First-principles data

compound	space group	observed	theory	remark	DOS near EF (about ±0.4 eV) [states/eV per atom]	spin polarization ratio near the Fermi energy [%]	max. atomic spin moment ms [Bohr magnetons]
Cu3Au-type CrPt₃	-	ordered moment 2.22 μB (for Cr, 300 K, ordered alloy)	HSE06	-	0.823	50.85	3.392
V₄TiO₈	C2/m, monoclinic	-	PBEsol	not the ground state	0.665	61.48	1.380